Computed values

1T-PdS2 (P-3m1)
functional: r²SCAN+rVV10
plasma frequency: 2.35 eV
rms Fermi velocity: 3.60 ×10⁵ m/s
resistivity times mean free path: 34.0 ×10⁻¹⁶ Ω m²
lowest plasma frequency: 2.35 eV
highest plasma frequency: 2.36 eV
resistivity times mean free path along best axis: 32.6 ×10⁻¹⁶ Ω m²

Ca4TbO(BO3)3 (Cm)
functional: HSE06
remark: 4f levels left out
calculated band gap: 6.21 eV

BaAlSiH (P3m1), 300 K
functional: r²SCAN
cubic forces at classical thermal displacements percent of harmonic: 20
four phonon percent of heat carrying phonons scattering: 5
tunnelling percent of conductivity: 1

SiN$_{1.333}$ glass, point defect Lu$_{Si}$, average over sites
functional: r²SCAN
remark: the same calculation in HSE06 failed its lab check in oxides; a learned potential made the glass
transition level above valence band (0/-1): 0.17 eV